Computed values

## C₁₂H₁₀ClIN₂ in P1̄, No. 2
r²SCAN+SOC results
valence-band spin splitting: 0.00 meV
linear spin-splitting coefficient for holes: 0.00 eV Å
conduction band spin-splitting energy: 0.00 meV
spin-splitting parameter α of the conduction band: 0.00 eV Å

## CuK₂SbCl₆ in P1, No. 1
r²SCAN+SOC results
valence-band spin splitting: 40 meV
conduction band spin-splitting energy: 22 meV
spin-splitting parameter α of the conduction band: 0.25 eV Å

## ScSrRbF₆ in Imma, No. 74
r²SCAN+SOC results
valence-band spin splitting: 0.00 meV
linear spin-splitting coefficient for holes: 0.00 eV Å
conduction band spin-splitting energy: 0.00 meV
spin-splitting parameter α of the conduction band: 0.00 eV Å

## Rb₃ScAs₂O₈ in P3̄m1, No. 164
r²SCAN+SOC results
valence-band spin splitting: 0.00 meV
linear spin-splitting coefficient for holes: 0.00 eV Å
conduction band spin-splitting energy: 0.00 meV
spin-splitting parameter α of the conduction band: 0.00 eV Å